{"compound": "BeY3PS4", "space_group": "P-43m, #215", "method": "DFT (LDA)", "unit cell volume (9 atoms) [Å³]": 190.8}
{"compound": "Rb3Np(PO4)2", "space_group": "P-3m1, #164", "method": "r2SCAN+U", "unit cell volume [Å³]": 240.2, "number of atoms in the cell": 14}
{"compound": "ZrPt6Ag", "space_group": "P4/mmm", "method": "DFT (PBEsol)", "cell volume [Å³]": 124.9, "number of formula units Z": 1}
{"compound": "MoPt2", "space_group": "Immm, #71", "method": "TM", "cell volume V [Å³]": 89.71, "number of atoms in the cell": 6}
{"compound": "Au2HgGeTe4", "space_group": "I-42m, #121", "method": "DFT (LDA)", "volume of the conventional unit cell [Å³]": 480.1, "number of formula units Z": 2}
{"compound": "VWN3", "space_group": "P2_12_12, #18", "method": "DFT (r2SCAN)", "conventional cell volume (Z = 8) [Å³]": 418.0}
{"compound": "scheelite-type barium tungstate", "space_group": "I4_1/a, #88", "method": "PET-MAD-S 1.6 (machine-learned potential)", "unit cell volume (24 atoms) [Å³]": 403.5}
{"compound": "La7Ta3W4O30", "space_group": "R3", "method": "r2SCAN+rVV10", "unit cell volume (hexagonal axes) [Å³]": 1725, "number of atoms in the cell": 132, "volume per atom [Å³]": 13.07}
{"compound": "HfCuSn", "space_group": "P63mc", "method": "DFT (r2SCAN)", "cell volume V [Å³]": 110.1, "number of formula units Z": 2, "volume per atom [Å³]": 18.35}
{"compound": "Ru3Al2Si", "space_group": "Cmmm", "method": "SCAN+rVV10", "conventional cell volume (12 atoms) [Å³]": 151.7, "volume per atom [Å³]": 12.64}
{"compound": "cubic mercury telluride", "space_group": "F-43m, #216", "method": "WC", "cell volume [Å³]": 278.6, "number of formula units Z": 4, "volume per atom [Å³]": 34.82}
{"compound": "Al5GaAs6", "space_group": "P31m", "method": "PET-MAD-S 1.6 (machine-learned potential)", "unit-cell volume [Å³]": 275.2, "number of atoms in the cell": 12, "volume per atom [Å³]": 22.93}